Calculated properties

With r2SCANh, we obtain for Sr8Pt7TiTe8O48 (P312, no. 149) a unit-cell volume (Z = 1) of 1012 Å³ and a volume per atom of 14.06 Å³.
Calculations on YSc3AlN5 (yttrium scandium aluminum nitride) (Imm2, no. 44) with MACE-MPA-0 (machine-learned potential) yield a unit cell volume (Z = 2) of 233.2 Å³.
Calculations on spinel Sn3N4 (Fd-3m) with DFT (PBE) yield a cell volume (56 atoms) of 762.6 Å³.
Calculations on intermetallic TiTa2Ru3 (P4/mmm, no. 123) with r2SCAN+SOC yield a unit cell volume (6 atoms) of 91.54 Å³.
With DFT (r2SCAN), we obtain for Au4AgIn2Sn (Pmm2) a cell volume V of 165.8 Å³ and a number of formula units Z of 1.
Calculations on La2Zr3O9 (P-3c1) with DFT (r2SCAN) yield a unit cell volume of 410.5 Å³, a number of formula units Z of 2 and a volume per atom of 14.66 Å³.
Calculations on CrSF (Pmmn, no. 59) with r2SCAN+rVV10 yield a unit cell volume of 91.92 Å³ and a number of formula units Z of 2.
Calculations on tungsten diboride (WB2) (Pmmn, no. 59) with r2SCAN+SOC yield a unit cell volume of 57.11 Å³ and a number of atoms in the cell of 6.
Calculations on CdAlSbSe (R3m, no. 160) with hybrid DFT (HSE06) yield a unit cell volume (hexagonal axes) of 348.4 Å³, a number of formula units Z of 3 and a volume per atom of 29.03 Å³.
Calculations on Li2Co3VO8 (R-3m) with PET-OMat-S (machine-learned potential) yield a unit cell volume (hexagonal axes, 42 atoms) of 396.7 Å³ and a volume per atom of 9.446 Å³.
With DFT (r2SCAN), we obtain for Zn2MoO5 (zinc molybdenum oxide) (C2/c, no. 15) a volume of the conventional unit cell (Z = 8) of 771.2 Å³.
Calculations on Na2AlBS4 (C2/c, no. 15) with r2SCAN+rVV10 yield a unit cell volume of 1210 Å³ and a number of atoms in the cell of 64.
With MACE-MPA-0 (machine-learned potential), we obtain for intermetallic Zr3ScAg4 (I4mm, no. 107) a conventional cell volume of 321.3 Å³ and a number of atoms in the cell of 16.
Calculations on Ir3Pt19Cu2Si12 (iridium platinum copper silicide) (P-42m, no. 111) with DFT (r2SCAN) yield a unit cell volume of 546.1 Å³ and a number of atoms in the cell of 36.
Calculations on C20H13BrO5 (P-1, no. 2) with r2SCAN+rVV10 yield a volume of the conventional unit cell (78 atoms) of 760.5 Å³.
Calculations on Ti3Te (titanium telluride) (Pm-3n, no. 223) with DFT (PBEsol) yield a unit-cell volume (Z = 2) of 134.8 Å³.
With PBE+U, we obtain for NaMn3Fe4O12 (sodium manganese iron oxide) (Im-3, no. 204) a unit cell volume (Z = 2) of 417.6 Å³.
Calculations on PbSnHf2O6 (P4/mmm) with DFT (PBEsol) yield a volume of the conventional unit cell of 137.9 Å³, a number of atoms in the cell of 10 and a volume per atom of 13.79 Å³.
With DFT (r2SCAN), we obtain for BeAl2Te2Se2 (P1, no. 1) a cell volume of 180.4 Å³, a number of formula units Z of 1 and a volume per atom of 25.76 Å³.
Calculations on AuAl (P4/nmm) with WC yield a cell volume V of 66.97 Å³ and a number of formula units Z of 2.
With PBEsol+D3, we obtain for Al4Se3S (P3m1, no. 156) a unit-cell volume of 188.3 Å³, a number of formula units Z of 1 and a volume per atom of 23.54 Å³.
With DFT (PBEsol), we obtain for YCuSn2S4 (P2/m) a cell volume V of 169.3 Å³ and a number of formula units Z of 1.
With MACE-MPA-0 (machine-learned potential), we obtain for intermetallic Nb8Fe (Fmmm, no. 69) a cell volume V of 629.0 Å³ and a number of formula units Z of 4.
With PET-MAD-S 1.6+D3(BJ) (machine-learned potential), we obtain for HfZrBr8 (hafnium zirconium bromide) (P2, no. 3) a cell volume V of 321.3 Å³ and a number of formula units Z of 1.